Simulation summary

Q: What does vdW-DF give for LaNi2O4 (I41/a)?
A: The magnetic moment is 1.00 μB/formula unit.

Task: estimate the MS-PBEl result for Nb2CoIr3 (R-3m) (remark: another spin order may be lower).
Answer: magnetic moment 1.30 μB/formula unit

Q: What does PBE+U give for NiCaRb₂F₆ (R3̄m, rhombohedral) (remark: another spin order may be lower)?
A: The magnetic moment is 2.0 μB/formula unit.

Task: estimate the r²SCAN0 result for orthorhombic erbium ferrite (remark: in its own antiferromagnetic order; 4f moments left out).
Answer: magnetic moment 0.00 μB/formula unit

Task: estimate the DFT (r2SCAN) result for AlMg₃Te₄ (P2/m, monoclinic).
Answer: magnetic moment 0.00 μB/formula unit

Task: estimate the DFT (r2SCAN) result for PuNpLi₂N₄ (I4̄m2, tetragonal).
Answer: magnetic moment 5.00 μB/formula unit

Task: estimate the r²SCAN+U result for Ba2ThPuO6 (C2/m).
Answer: magnetic moment 4.0 μB/formula unit

Task: estimate the DFT (PBEsol) result for CsMnVF6 (P-31c) (remark: another spin order may be lower).
Answer: magnetic moment 7.00 μB/formula unit

Q: What does BEEF-vdW give for NiCr₄InSe₈ (F4̄3m, cubic) (remark: doubtful; other calculations of this phase find no net moment)?
A: The magnetic moment is 10.98 μB/formula unit.

Task: estimate the DFT (r2SCAN) result for Hg₄Ti₂Hf (I4/mmm, tetragonal).
Answer: magnetic moment 0.00 μB/formula unit

Task: estimate the DFT (PBE) result for Cu₅Mg₃As₄ (Pm, monoclinic).
Answer: magnetic moment 0.00 μB/formula unit

Q: What does vdW-DF3-opt2 give for In₂Mg₂Se₄S (P3̄m1, trigonal)?
A: The magnetic moment is 0.00 μB/formula unit.